DFT results

Q: What does r2SCAN+D4 give for SbTe4SI3 in P2_1/m?
A: The volume of the unit cell (Z = 2) is 648.0 Å³.